Formula & Symmetry & System & Functional & Result \\
\hline
AlSb & No. 216 & Mn$_{Al}$ defect & r²SCAN+rVV10 with HSE06 band edges & unpaired electron number in the q = 0 state 4; unpaired electron number in the q = -1 state 5 \\
Co$_2$MgSn$_2$ & No. 59 & - & r2SCAN meta-GGA & bulk modulus 81 GPa \\